Computed values

Q: What does LDA give for the (11-20) surface of Co2NiSi6 (P-3m1) (7.5 Å film)?
A: The work function is 5.06 eV.

Task: estimate the r²SCAN result for the (010) surface of TiVO4 (Pmn21) (11.1 Å film).
Answer: work function 5.10 eV

Q: What does rSCAN give for a (010) slab of TaW (~9 Å thick ({110} of the parent cubic lattice), outermost Ta replaced by Nb)?
A: The work function is 4.82 eV.

Task: estimate the PBE result for BaTaN$_{2}$(001) surface (#129).
Answer: work function 2.87 eV

Q: What does r²SCAN give for LaMo$_{3}$B$_{3}$(211) surface (#223)?
A: The work function is 3.42 eV.

Task: estimate the PBEsol result for NaCl-type ScBi(110) surface (6.3 Å thick film).
Answer: work function 4.07 eV

Q: What does r²SCAN give for the (010) surface of Sr3Pd2As2 (Immm)?
A: The work function is 2.01 eV.

Task: estimate the PBE result for LaPt(111) surface (#63).
Answer: work function 2.97 eV

Q: What does LDA give for the (11-20) surface of MnNiAl (P63/mmc) (4.1 Å film)?
A: The work function is 4.67 eV.

Q: What does r²SCAN give for CaPdAs(10-12) surface (#194)?
A: The work function is 4.14 eV.

Task: estimate the PBE result for the (001) surface of delta′-Ti2N (I41/amd) (4.4 Å film).
Answer: work function 3.29 eV

Task: estimate the PBEsol result for Ti$_{2}$CN(110) surface (#123) (6.4 Å thick film).
Answer: work function 3.56 eV

Q: What does r²SCAN+rVV10 give for LaNi$_{4}$Pb(110) surface (#216)?
A: The work function is 3.92 eV.

Task: estimate the r²SCAN+rVV10 result for the (001) surface of LuOs2As2 (I4/mmm) (another cut).
Answer: work function 2.73 eV

Q: What does r²SCAN give for B2 YAg(211) surface?
A: The work function is 3.17 eV.

Q: What does optB86b-vdW give for FeS(001) surface (#62) (8.4 Å thick film) (remark: doubtful)?
A: The work function is 5.36 eV.

Task: estimate the r²SCAN result for Rh$_{3}$In$_{5}$Sn$_{2}$(010) surface (#69).
Answer: work function 4.08 eV

Task: estimate the r²SCAN+rVV10 result for YRhZn(101) surface (#62).
Answer: work function 4.02 eV

Q: What does PBE+D3 give for a (001) slab of CdO (ca. 12 Å thick) (remark: doubtful)?
A: The work function is 4.91 eV.

Task: estimate the r²SCAN result for MnAl$_{12}$(111) surface (#204).
Answer: work function 4.26 eV

Q: What does r²SCAN give for FeSi-type PtAl(110) surface (6.9 Å thick film)?
A: The work function is 4.62 eV.

Q: What does r²SCAN give for the (110) surface of YPd2Si (Pnma)?
A: The work function is 3.98 eV.

Q: What does LDA give for an isolated sheet of WZrS$_{3}$Se (keeping the WMoS$_{3}$Se lattice) (remark: doubtful)?
A: The work function is 5.78 eV.

When NbN (phase not stated) is measured, the work function is 3.92 eV.
Task: estimate the PBEsol result for WC-type NbN(11-20) surface (5.9 Å thick film).
Answer: work function 4.08 eV

Q: What does r²SCAN+rVV10 give for Na$_{2}$LaPt$_{2}$(0001) surface (#164)?
A: The work function is 2.42 eV.

Q: What does PBE give for the (010) surface of Li2SrGe (Pmmn)?
A: The work function is 2.67 eV.

Task: estimate the r²SCAN result for a (10-10) slab of Sc$_{2}$VN$_{3}$ (slab thickness ca. 8 Å, Miller indices {211} referred to the underlying cubic lattice).
Answer: work function 2.93 eV

Q: What does PBE give for a (10-10) film of TaN (about 8 Å thick, with Nb for the outermost Ta)?
A: The work function is 4.01 eV.

As measured, HfN (Fm-3m) has a work function of 3.7 eV.
Q: What does PBE give for rock-salt HfN(100) surface (#225)?
A: The work function is 2.28 eV.

Task: estimate the PBE+D3(BJ) result for a neutral Sn-on-Bi antisite (site 2 of 4) in a sheet of SnGeBi$_{4}$Se$_{4}$Te$_{4}$ (periodic cell with 28 atoms) (remark: doubtful).
Answer: work function 5.09 eV

Task: estimate the PBEsol result for Mn$_{2}$Fe$_{3}$(010) surface (#69) (7.8 Å thick film).
Answer: work function 4.96 eV

Task: estimate the r²SCAN+rVV10 result for the (0001) surface of RbTa2AsS2 (P63/mmc).
Answer: work function 2.39 eV